First-principles data

Formula & Space group & Case & Method & Remark & Result \\
\hline
BaPd2Ga & P63/mmc & - & r2SCAN & - & principal EFG component Vzz at the Ba site -16.5 ×10²¹ V/m²; η of the EFG at Ba 0.00; magnitude of the Ba quadrupole coupling constant 94.3 MHz; highest-frequency Ba NQR line 47.1 MHz; principal EFG component Vzz at the Pd site 8.84 ×10²¹ V/m²; η of the EFG at Pd 0.00 \\
UPTe & I4/mmm & - & r2SCAN & - & (ρλ)_max (worst transport axis) 209 ×10⁻¹⁶ Ω m² \\
Sc6Ru5In & Immm & - & r2SCAN & - & bare intraband plasma frequency ħω_p 4.10 eV; minimum unscreened plasma energy over polarizations 3.76 eV; energy of the lowest-lying plasmon 11.56 eV; plasmonic FOM (−Re ε/Im ε) at 633 nm 0.07; solar absorptance of an opaque sample 42 %; T_lum (film thickness 10 nm) 33 % \\
BaGe2P2 & P42mc & hydrogen interstitial (H_i) & DD-RSH-CAM & - & E(+1/-1) - E_VBM 0.97 eV; E_CBM - E(+1/-1) 0.26 eV \\
ordered Cd0.8Zn0.2S0.8Se0.2 & R3m & - & AM05 & doubtful: it includes the strain energy of another functional's geometry & E_f -0.60 eV per atom \\
ordered Mo0.25W0.75S1.75Te0.25 & P3m1 & - & r2SCAN & doubtful: it includes the strain energy of another functional's geometry & E_f -0.78 eV per atom \\
high-temperature LiTa3O8 & Pmma & - & r2SCAN shifted to the HSE06 gap & - & absorption threshold for vertical transitions at α = 1 μm⁻¹ 4.57 eV; calculated energy difference ΔE (absorption onset minus band gap) 0.67 eV; absorption threshold for vertical transitions at α = 10 μm⁻¹ 4.82 eV; absorption coefficient at 589 nm from direct transitions 0.00 per μm; ideal solar cell efficiency for a 0.5 μm thick absorber with direct absorption only 0.0 % \\
EuPSe3 & P21/c & - & r2SCAN+rVV10 & without LO-TO splitting & ω_max(Γ) 473 cm⁻¹ \\